Calculated properties

## monoclinic WMgO4
SCAN results
orientation-averaged shear modulus G: 65.2 GPa
polycrystalline elastic modulus E: 171 GPa
effective isotropic Poisson ratio: 0.314
elastic stiffness c11: 231 GPa
elastic stiffness c12: 104 GPa
elastic stiffness c13: 109 GPa

## Cs4LaCe3Se8 (R-3m)
r2SCAN+rVV10 results
atomic volume: 35.1 Å^3/atom

## antiperovskite InNi3N, P_N center, 25% P
r2SCAN results
density of states within about 0.4 eV of the Fermi energy: 0.417 states/eV per atom

## tetragonal Ir2CeP2 (P4/nmm, no. 129)
r2SCAN results
formation energy per atom: -1.15 eV per atom

## monoclinic GeTa2O6 (Cc, no. 9), at 300 K
r2SCAN results
median mean free path of heat carriers: 64 nm
thermal-conductivity-weighted median phonon group velocity: 2.7 km/s
τ_median of heat-conducting phonons: 23 ps

## tetragonal Pd12MnCr3 (P4/mmm, no. 123)
r2SCAN results
zz component of the Mn electric-field-gradient tensor in its principal axis system: 0.14 ×10²¹ V/m²
η of the EFG at Mn: 0.00
modulus of the manganese nuclear quadrupole coupling e²Qq/h: 1.09 MHz
highest ν_NQR(Mn): 0.327 MHz

## monoclinic CuRh2Mg (C2/m, no. 12)
r2SCAN results
zz component of the Cu electric-field-gradient tensor in its principal axis system: -3.26 ×10²¹ V/m²
η of the EFG at Cu: 0.74
modulus of the copper nuclear quadrupole coupling e²Qq/h: 17.3 MHz
highest ν_NQR(Cu): 9.43 MHz

## rhombohedral PuBiNa2O6 (R3, no. 146)
r2SCAN results
computed E_g: 1.10 eV